ScInS2 (P6_3/mmc, #194) by r2SCAN -> total magnetic moment 0.00 μB per formula unit
KBaNbO4 (P-1, #2) by r2SCAN -> net moment 0.00 μB per formula unit
SrHg(SCN)4 (I222) by r2SCAN -> net moment 0.00 μB per formula unit
MnOs3 (P6_3/mmc, #194) by r2SCAN -> total magnetic moment 1.1 μB per formula unit
Ba2CrOF6 (Cc, #9) by PBE+U (remark: another spin order may be lower) -> magnetic moment per formula unit 2.0 μB
CsLiWO4 (F-43m) by r2SCAN+rVV10 -> magnetic moment 0.00 μB per formula unit
Sc2SiTe (R-3m) by r2SCAN -> total magnetic moment per formula unit 0.00 μB
Fe3Co3Pt2 (Pmm2, #25) by PBEsol (remark: another spin order may be lower) -> total spin moment 13.29 μB per formula unit
TlLuSe2 (R-3m, #166) by r2SCAN+rVV10 -> net magnetic moment 0.00 μB/formula unit
PbRuTeO6 (P312, #149) by HISS (remark: other calculations of this phase find no net moment) -> net moment per formula unit 2.00 μB
Sr2MnHfO6 (Fm-3m, #225) by r2SCAN+U -> magnetic moment 0.00 μB per formula unit
Zr4Co3Ru (Pmmm, #47) by r2SCAN -> total spin moment per formula unit 3.10 μB